DFT results

[r²SCAN] TaPt6Ag (P4/mmm) (remark: metallic, and in good metals electrons carry most of the heat): ratio of bulk to shear moduli (K/G) = 2.93, longitudinal sound velocity = 4.27 km/s, transverse sound velocity = 2.07 km/s, Debye-averaged speed of sound = 2.33 km/s, Debye temperature = 277 K, minimum lattice thermal conductivity = 0.75 W/(m K)
[r²SCAN+U+rVV10] Ge₂VF₈ (P-1): ratio of bulk to shear moduli (K/G) = 1.84, longitudinal sound velocity = 2.81 km/s, transverse sound velocity = 1.58 km/s, Debye-averaged speed of sound = 1.75 km/s, Debye temperature = 213 K, minimum lattice thermal conductivity = 0.55 W/(m K)
[r²SCAN] La₆MgZn (I4/mmm) (remark: metallic, and in good metals electrons carry most of the heat): ratio of bulk to shear moduli (K/G) = 1.60, longitudinal sound velocity = 3.17 km/s, transverse sound velocity = 1.85 km/s, Debye-averaged speed of sound = 2.05 km/s, Debye temperature = 189 K, minimum lattice thermal conductivity = 0.37 W/(m K)
[r²SCAN] YSc₂Se₄ (P2/m) (remark: metallic, and in good metals electrons carry most of the heat): ratio of bulk to shear moduli (K/G) = 1.51, longitudinal sound velocity = 4.96 km/s, transverse sound velocity = 2.94 km/s, Debye-averaged speed of sound = 3.25 km/s, Debye temperature = 334 K, minimum lattice thermal conductivity = 0.72 W/(m K)
[r²SCAN+rVV10] Ba₂Ca₂Rh (C2/m) (remark: metallic, and in good metals electrons carry most of the heat): ratio of bulk to shear moduli (K/G) = 1.85, longitudinal sound velocity = 2.63 km/s, transverse sound velocity = 1.48 km/s, Debye-averaged speed of sound = 1.64 km/s, Debye temperature = 141 K, minimum lattice thermal conductivity = 0.26 W/(m K)
[r²SCAN+rVV10] C4H6CuN6Na2O4 (P2/c): ratio of bulk to shear moduli (K/G) = 1.77, longitudinal sound velocity = 4.47 km/s, transverse sound velocity = 2.54 km/s, Debye-averaged speed of sound = 2.82 km/s, Debye temperature = 382 K, minimum lattice thermal conductivity = 1.1 W/(m K)
[r²SCAN+U] BaFeRhO₆ (P312): ratio of bulk to shear moduli (K/G) = 2.48, longitudinal sound velocity = 5.39 km/s, transverse sound velocity = 2.76 km/s, Debye-averaged speed of sound = 3.09 km/s, Debye temperature = 380 K, minimum lattice thermal conductivity = 1.0 W/(m K)
[r²SCAN] MgCrB₄ (Pbam): ratio of bulk to shear moduli (K/G) = 1.18, longitudinal sound velocity = 10.2 km/s, transverse sound velocity = 6.44 km/s, Debye-averaged speed of sound = 7.09 km/s, Debye temperature = 1014 K, minimum lattice thermal conductivity = 3.0 W/(m K)